Computed values

Task: estimate the PET-OMat-S (machine-learned potential) result for CaAsH (P21/m) (on the lattice of SrAsH).
Answer: softest optical mode frequency at q = 0 (negative if unstable) 65.75 cm^-1

Q: What does r²SCAN give for Zn2CdMgO4 (I-42m)?
A: The percentage change in lattice constant a for a volume change of 1% is 0.27 and the linear strain along c (%) per 1% increase in volume is 0.47.

Q: What does r²SCAN give for Al4GaCu (I4_1/amd)?
A: The reflection dip wavelength λ_dip is 720 nm and the reflectivity at the dip wavelength is 44 %.

Q: What does r²SCAN give for CdEuB5O10 (P2_1/c) (at 600 K)?
A: The phonon frequency below which 50% of the heat is carried is 54 cm^-1 and the phonon frequency below which 90% of the heat is carried is 553 cm^-1.

Q: What does r²SCAN give for HfTiMnFe (P4mm)?
A: The abs. cross section per particle volume (small sphere in water, 400–700 nm) is 14 μm²/μm³ and the abs. cross section per particle volume (small sphere in water, 700–1350 nm) is 7.4 μm²/μm³.

Task: estimate the r²SCAN result for Zn5Pt4Ca2 (Fmmm).
Answer: nearest-neighbour bond length d(Pt–Zn) 2.50 angstrom and nearest-neighbour bond length d(Ca–Pt) 3.08 angstrom

Task: estimate the r²SCAN result for Al3Ba5F19 (I4/m).
Answer: effective mass of electrons in the (001) plane 0.71 m0 and electron effective mass along the c axis 0.60 m0

Task: estimate the PBEsol + SOC result for famatinite-type Cu3SbSe4.
Answer: bulk resistivity at room temperature 61.0 μΩ·cm

Q: What does MGGAC give for RuW5Mo6 (Immm)?
A: The D(E) averaged from about 0.4 eV below to about 0.4 eV above EF is 0.730 states/eV per atom.

Q: What does r²SCAN give for Ga2ZnY5 (I4/mcm) (remark: metallic, and in good metals electrons carry most of the heat)?
A: The B/G ratio is 1.73, the longitudinal sound velocity vL is 4.48 km s⁻¹, the shear wave velocity is 2.56 km s⁻¹, the average sound speed v_avg is 2.84 km s⁻¹, the Debye temperature is 285 K and the glass limit of κ_lat is 0.61 W m-1 K-1.

Q: What does r2SCAN+rVV10 give for C15H15NO3 (P2_1)?
A: The avg. Bader charge (C) is 0.26 e, the avg. Bader charge (H) is 0.06 e, the avg. Bader charge (O) is -1.21 e and the avg. Bader charge (N) is -1.28 e.

Q: What does r²SCAN give for RuAsS (P2_1/c) (on the lattice of RuAsSe)?
A: The softest optical mode frequency at q = 0 (negative if unstable) is 133.8 cm^-1.

Q: What does r²SCAN give for YIn2BiSeS3 (Pm)?
A: The softest optical mode frequency at q = 0 (negative if unstable) is 37.07 cm^-1.

Q: What does r2SCAN+rVV10 give for V2Te3 (C2/m)?
A: The valence band DOS mass is 1.5 m0, the VB effective density of states at 300 K is 4.4e+19 per cm³ and the spacing between the uppermost valence band and the next one of like spin is 0.09 eV.

Task: estimate the r2SCAN+U result for KVO(AsO4) (Pna21).
Answer: E_f -2.09 eV atom⁻¹

Q: What does r2SCAN+rVV10 give for MnSiO3 (Pmma) (on the lattice of CuSiO3)?
A: The softest optical mode frequency at q = 0 (negative if unstable) is -59.33 cm^-1.